titanium tantalum germanide (Ti₄TaGe₃) (space group I4/mcm) was studied in DFT-r2SCAN, where its real part of the dielectric function at 633 nm equals 5.7 and its Im(ε) at 633 nm equals 18. the La-Ag-Ga compound LaAgGa₃ (space group I4mm) was studied in DFT-r2SCAN, where its real part of the dielectric function at 633 nm equals -6.9 and its Im(ε) at 633 nm equals 26.